First-principles data

Within r2SCAN with spin–orbit coupling, electron transport in Mg₂SnSiN₄ in I-42m is found to have a thermoelectric power at 600 K and a carrier density of 1e+18 cm⁻³ of -410 uV/K, a thermoelectric power at 600 K and a carrier density of 1e+19 cm⁻³ of -220 uV/K and a thermoelectric power at 600 K and a carrier density of 1e+20 cm⁻³ of -75 uV/K.
Electron transport in IrP₃O₉ in P-1 was studied in HSE06 with spin–orbit coupling, where its thermoelectric power at 600 K and a carrier density of 1e+18 cm⁻³ equals -719 uV/K, its thermoelectric power at 600 K and a carrier density of 1e+19 cm⁻³ equals -521 uV/K, its thermoelectric power at 600 K and a carrier density of 1e+20 cm⁻³ equals -324 uV/K and its thermoelectric power at 600 K and a carrier density of 1e+21 cm⁻³ equals -137 uV/K.
Within r2SCAN with spin–orbit coupling, holes in the valence band of ZnIn₂TeS₃ in P1 is found to have a thermoelectric power at 600 K and a carrier density of 1e+18 cm⁻³ of 605 uV/K, a thermoelectric power at 600 K and a carrier density of 1e+19 cm⁻³ of 409 uV/K, a thermoelectric power at 600 K and a carrier density of 1e+20 cm⁻³ of 229 uV/K and a thermoelectric power at 600 K and a carrier density of 1e+21 cm⁻³ of 99 uV/K.
Within r2SCAN with spin–orbit coupling, holes in the valence band of Cu₂CdSiSe₄ in I-42m (remark: The undoped crystal's own electrons and holes change the coefficient by 10 μV/K or more up to 10¹⁹ per cm³ at 900 K, and the second set's often at heavier doping and lower temperature too. Those values hang on the gap, and on giving electrons and holes the same relaxation time. r2SCAN usually makes a gap too narrow. HSE06 gives these bands a gap of 1.45 eV) is found to have a thermoelectric power at 600 K and a carrier density of 1e+18 cm⁻³ of 691 uV/K, a thermoelectric power at 600 K and a carrier density of 1e+19 cm⁻³ of 499 uV/K, a thermoelectric power at 600 K and a carrier density of 1e+20 cm⁻³ of 308 uV/K and a thermoelectric power at 600 K and a carrier density of 1e+21 cm⁻³ of 148 uV/K.
Within r2SCAN with spin–orbit coupling, electrons in delafossite CuScO2 in R-3m is found to have a thermoelectric power at 600 K and a carrier density of 1e+18 cm⁻³ of -685 uV/K, a thermoelectric power at 600 K and a carrier density of 1e+19 cm⁻³ of -487 uV/K, a thermoelectric power at 600 K and a carrier density of 1e+20 cm⁻³ of -293 uV/K and a thermoelectric power at 600 K and a carrier density of 1e+21 cm⁻³ of -130 uV/K.
Within r2SCAN with spin–orbit coupling, holes in the valence band of copper indium gallium oxide (Cu₂InGaO₄) in P-3m1 (remark: The undoped crystal's own electrons and holes change the coefficient by 10 μV/K or more up to 10¹⁸ per cm³ at 600 K and up to 10¹⁹ at 900 K, and the second set's often at heavier doping and lower temperature too. Those values, of which some even have their sign reversed, hang on the gap, and on giving electrons and holes the same relaxation time. r2SCAN usually makes a gap too narrow. HSE06 gives these bands a gap of 1.86 eV) is found to have a thermoelectric power at 600 K and a carrier density of 1e+18 cm⁻³ of 756 uV/K, a thermoelectric power at 600 K and a carrier density of 1e+19 cm⁻³ of 670 uV/K, a thermoelectric power at 600 K and a carrier density of 1e+20 cm⁻³ of 473 uV/K and a thermoelectric power at 600 K and a carrier density of 1e+21 cm⁻³ of 272 uV/K.
Within r2SCAN with spin–orbit coupling, holes in the valence band of La₆MgGe₂S₁₄ in P3 is found to have a thermoelectric power at 600 K and a carrier density of 1e+18 cm⁻³ of 602 uV/K, a thermoelectric power at 600 K and a carrier density of 1e+19 cm⁻³ of 406 uV/K, a thermoelectric power at 600 K and a carrier density of 1e+20 cm⁻³ of 221 uV/K and a thermoelectric power at 600 K and a carrier density of 1e+21 cm⁻³ of 84 uV/K.
Within HSE06 with spin–orbit coupling, holes in the valence band of C₂H₆BiN₉OS in P-1 is found to have a thermoelectric power at 600 K and a carrier density of 1e+18 cm⁻³ of 710 uV/K, a thermoelectric power at 600 K and a carrier density of 1e+19 cm⁻³ of 512 uV/K, a thermoelectric power at 600 K and a carrier density of 1e+20 cm⁻³ of 313 uV/K and a thermoelectric power at 600 K and a carrier density of 1e+21 cm⁻³ of 116 uV/K.
Electron transport in barium calcium arsenide (BaCaAs₂) in P-62m was studied in HSE06 with spin–orbit coupling, where its thermoelectric power at 600 K and a carrier density of 1e+18 cm⁻³ equals -484 uV/K, its thermoelectric power at 600 K and a carrier density of 1e+19 cm⁻³ equals -401 uV/K, its thermoelectric power at 600 K and a carrier density of 1e+20 cm⁻³ equals -213 uV/K and its thermoelectric power at 600 K and a carrier density of 1e+21 cm⁻³ equals -31 uV/K.
Within r2SCAN with spin–orbit coupling, electron transport in calcium rhodium germanide (CaRh₂Ge₂) in I4/mmm (remark: The undoped crystal's own electrons and holes change the coefficient by 10 μV/K or more up to 10²¹ per cm³ at 300 K, up to 10²¹ at 600 K and up to 10²¹ at 900 K, and the second set's often at heavier doping and lower temperature too. Those values, of which some even have their sign reversed, hang on the overlap, and on giving electrons and holes the same relaxation time. HSE06 gives these bands no gap) is found to have a thermoelectric power at 600 K and a carrier density of 1e+18 cm⁻³ of 1 uV/K, a thermoelectric power at 600 K and a carrier density of 1e+19 cm⁻³ of 1 uV/K, a thermoelectric power at 600 K and a carrier density of 1e+20 cm⁻³ of 1 uV/K and a thermoelectric power at 600 K and a carrier density of 1e+21 cm⁻³ of 1 uV/K.
Holes in Cd2ZnTe3 in Cc was studied in r2SCAN with spin–orbit coupling, where its thermoelectric power at 600 K and a carrier density of 1e+18 cm⁻³ equals 561 uV/K, its thermoelectric power at 600 K and a carrier density of 1e+19 cm⁻³ equals 364 uV/K, its thermoelectric power at 600 K and a carrier density of 1e+20 cm⁻³ equals 180 uV/K and its thermoelectric power at 600 K and a carrier density of 1e+21 cm⁻³ equals 60 uV/K.
Within r2SCAN with spin–orbit coupling, holes in ZrTe5 in Cmcm (remark: The undoped crystal's own electrons and holes change the coefficient by 10 μV/K or more up to 10¹⁹ per cm³ at 300 K, up to 10²⁰ at 600 K and up to 10²⁰ at 900 K, and the second set's often at heavier doping and lower temperature too. Those values, of which some even have their sign reversed, hang on the gap, and on giving electrons and holes the same relaxation time. r2SCAN usually makes a gap too narrow. HSE06 gives these bands a gap of 0.07 eV) is found to have a thermoelectric power at 600 K and a carrier density of 1e+18 cm⁻³ of -48 uV/K and a thermoelectric power at 600 K and a carrier density of 1e+20 cm⁻³ of 128 uV/K.
Holes in the valence band of sodium osmium oxide (Na₂OsO₄) in P-62m was studied in HSE06 with spin–orbit coupling, where its thermoelectric power at 600 K and a carrier density of 1e+18 cm⁻³ equals 788 uV/K, its thermoelectric power at 600 K and a carrier density of 1e+19 cm⁻³ equals 589 uV/K, its thermoelectric power at 600 K and a carrier density of 1e+20 cm⁻³ equals 392 uV/K and its thermoelectric power at 600 K and a carrier density of 1e+21 cm⁻³ equals 198 uV/K.
Within r2SCAN with spin–orbit coupling, holes in Mg15ZnO16 in P4/mmm is found to have a thermoelectric power at 600 K and a carrier density of 1e+18 cm⁻³ of 731 uV/K, a thermoelectric power at 600 K and a carrier density of 1e+19 cm⁻³ of 532 uV/K, a thermoelectric power at 600 K and a carrier density of 1e+20 cm⁻³ of 336 uV/K and a thermoelectric power at 600 K and a carrier density of 1e+21 cm⁻³ of 155 uV/K.
Electron transport in YMgTl intermetallic in P-62m was studied in HSE06 with spin–orbit coupling, where its thermoelectric power at 600 K and a carrier density of 1e+18 cm⁻³ equals -35 uV/K, its thermoelectric power at 600 K and a carrier density of 1e+19 cm⁻³ equals -36 uV/K, its thermoelectric power at 600 K and a carrier density of 1e+20 cm⁻³ equals -42 uV/K and its thermoelectric power at 600 K and a carrier density of 1e+21 cm⁻³ equals -53 uV/K.
Within r2SCAN with spin–orbit coupling, holes in the valence band of Y₃SbO₃ in C2/m (remark: The undoped crystal's own electrons and holes change the coefficient by 10 μV/K or more up to 10¹⁸ per cm³ at 600 K and up to 10¹⁹ at 900 K, and the second set's often at heavier doping and lower temperature too. Those values hang on the gap, and on giving electrons and holes the same relaxation time. r2SCAN usually makes a gap too narrow. HSE06 gives these bands a gap of 0.95 eV) is found to have a thermoelectric power at 600 K and a carrier density of 1e+18 cm⁻³ of 582 uV/K, a thermoelectric power at 600 K and a carrier density of 1e+19 cm⁻³ of 415 uV/K, a thermoelectric power at 600 K and a carrier density of 1e+20 cm⁻³ of 222 uV/K and a thermoelectric power at 600 K and a carrier density of 1e+21 cm⁻³ of 61 uV/K.
Electron transport in Mg₂OS in Pmmn was studied in HSE06 with spin–orbit coupling, where its thermoelectric power at 600 K and a carrier density of 1e+18 cm⁻³ equals -537 uV/K, its thermoelectric power at 600 K and a carrier density of 1e+19 cm⁻³ equals -340 uV/K, its thermoelectric power at 600 K and a carrier density of 1e+20 cm⁻³ equals -160 uV/K and its thermoelectric power at 600 K and a carrier density of 1e+21 cm⁻³ equals -52 uV/K.
Within r2SCAN with spin–orbit coupling, electron transport in barium platinum fluoride (BaPtF) in R-3m (remark: The undoped crystal's own electrons and holes change the coefficient by 10 μV/K or more up to 10¹⁸ per cm³ at 600 K and up to 10¹⁹ at 900 K, and the second set's often at heavier doping and lower temperature too. Those values hang on the gap, and on giving electrons and holes the same relaxation time. r2SCAN usually makes a gap too narrow. HSE06 gives these bands a gap of 0.75 eV) is found to have a thermoelectric power at 600 K and a carrier density of 1e+18 cm⁻³ of -327 uV/K, a thermoelectric power at 600 K and a carrier density of 1e+19 cm⁻³ of -257 uV/K and a thermoelectric power at 600 K and a carrier density of 1e+20 cm⁻³ of -100 uV/K.
Within HSE06 with spin–orbit coupling, electron transport in In(NH₃)(NH₂)F₂ in P2₁/c is found to have a thermoelectric power at 600 K and a carrier density of 1e+18 cm⁻³ of -480 uV/K, a thermoelectric power at 600 K and a carrier density of 1e+19 cm⁻³ of -285 uV/K and a thermoelectric power at 600 K and a carrier density of 1e+20 cm⁻³ of -115 uV/K.
Within r2SCAN with spin–orbit coupling, holes in Lu2WO6 in P2/c (remark: The holes are so heavy that they may hop rather than move in bands, which the calculation assumes) is found to have a thermoelectric power at 600 K and a carrier density of 1e+18 cm⁻³ of 845 uV/K, a thermoelectric power at 600 K and a carrier density of 1e+19 cm⁻³ of 646 uV/K, a thermoelectric power at 600 K and a carrier density of 1e+20 cm⁻³ of 448 uV/K and a thermoelectric power at 600 K and a carrier density of 1e+21 cm⁻³ of 248 uV/K.
Within r2SCAN with spin–orbit coupling, holes in the valence band of CoGeS in P2₁/c (remark: The undoped crystal's own electrons and holes change the coefficient by 10 μV/K or more up to 10¹⁸ per cm³ at 300 K, up to 10²⁰ at 600 K and up to 10²⁰ at 900 K, and the second set's often at heavier doping and lower temperature too. Those values hang on the gap, and on giving electrons and holes the same relaxation time. r2SCAN usually makes a gap too narrow. HSE06 gives these bands a gap of 0.39 eV) is found to have a thermoelectric power at 600 K and a carrier density of 1e+18 cm⁻³ of 151 uV/K, a thermoelectric power at 600 K and a carrier density of 1e+19 cm⁻³ of 174 uV/K, a thermoelectric power at 600 K and a carrier density of 1e+20 cm⁻³ of 222 uV/K and a thermoelectric power at 600 K and a carrier density of 1e+21 cm⁻³ of 97 uV/K.
Holes in the valence band of magnesium scandium tin oxide (MgSc₂SnO₆) in R3 was studied in r2SCAN with spin–orbit coupling, where its thermoelectric power at 600 K and a carrier density of 1e+18 cm⁻³ equals 877 uV/K, its thermoelectric power at 600 K and a carrier density of 1e+19 cm⁻³ equals 678 uV/K, its thermoelectric power at 600 K and a carrier density of 1e+20 cm⁻³ equals 480 uV/K and its thermoelectric power at 600 K and a carrier density of 1e+21 cm⁻³ equals 281 uV/K.
Within HSE06 with spin–orbit coupling, holes in the valence band of CdC₂O₄·3H₂O in P-1 (remark: The holes are so heavy that they may hop rather than move in bands, which the calculation assumes) is found to have a thermoelectric power at 600 K and a carrier density of 1e+18 cm⁻³ of 800 uV/K, a thermoelectric power at 600 K and a carrier density of 1e+19 cm⁻³ of 602 uV/K, a thermoelectric power at 600 K and a carrier density of 1e+20 cm⁻³ of 403 uV/K and a thermoelectric power at 600 K and a carrier density of 1e+21 cm⁻³ of 202 uV/K.
Holes in Li2PtH6 in Fm-3m was studied in r2SCAN with spin–orbit coupling, where its thermoelectric power at 600 K and a carrier density of 1e+18 cm⁻³ equals 794 uV/K, its thermoelectric power at 600 K and a carrier density of 1e+19 cm⁻³ equals 596 uV/K, its thermoelectric power at 600 K and a carrier density of 1e+20 cm⁻³ equals 398 uV/K and its thermoelectric power at 600 K and a carrier density of 1e+21 cm⁻³ equals 204 uV/K.